First-principles data

## tetragonal BaCe$_{2}$PdS$_{5}$ (I4/mcm, no. 140)
r2SCAN meta-GGA results
shortest Pd–S bond length: 2.38 Å
shortest Ce–S bond length: 2.68 Å
shortest Ba–S bond length: 3.40 Å

## monoclinic calcium copper selenite (C2/c, no. 15)
r2SCAN meta-GGA results
incompressibility: 57 GPa

## orthorhombic Al$_{2}$CoRh$_{3}$Ni$_{2}$ (Fmmm, no. 69)
DFT (PBEsol) results
remark: doubtful: the cell and its end members may not have kept one structure
mixing energy relative to AlCo$_{2}$Ni and AlRh$_{2}$Ni in the P4/mmm structure: 28.45 meV per atom

## trigonal Sr$_{3}$Al$_{3}$Ge$_{2}$SbO$_{14}$ (P321, no. 150)
r2SCAN meta-GGA results
n(Sb 5s) per atom summed over filled states: 0.7
mean energy of the filled antimony 5s states measured from the valence band edge: -7.45 eV
n(Sb 5p) per atom summed over filled states: 1.1
mean energy of the filled antimony 5p states measured from the valence band edge: -4.18 eV
n(O 2p) per atom summed over filled states: 5.2
mean energy of the filled oxygen 2p states measured from the valence band edge: -1.98 eV